DFT results

Formula & Space group & System & Method & Result \\
\hline
CdYCsSe$_{3}$ & Cmcm, orthorhombic & Co substitutional on Y & r2SCAN+rVV10 with HSE06 band edges & no. of unpaired electrons for defect charge +2 4; no. of unpaired electrons for defect charge 0 2; no. of unpaired electrons for defect charge -1 3; no. of unpaired electrons for defect charge -2 2 \\
half-Heusler PtDySb & - & N substitutional on Sb & r2SCAN with HSE06 band edges & no. of unpaired electrons for defect charge 0 0.00; no. of unpaired electrons for defect charge -1 1 \\
Ba2Sc2(B2O5)(BO3)2 & C2/c & B vacancy, site 8f at 0.05 0.33 0.91 & r2SCAN with HSE06 band edges & no. of unpaired electrons for defect charge +2 1; no. of unpaired electrons for defect charge +1 0.00; no. of unpaired electrons for defect charge 0 1; no. of unpaired electrons for defect charge -1 0.00; no. of unpaired electrons for defect charge -3 0.00 \\
Y4Ga2O9 & P21/c & interstitial O & r2SCAN with HSE06 band edges & no. of unpaired electrons for defect charge +1 1; no. of unpaired electrons for defect charge 0 0.00; no. of unpaired electrons for defect charge -2 0.00 \\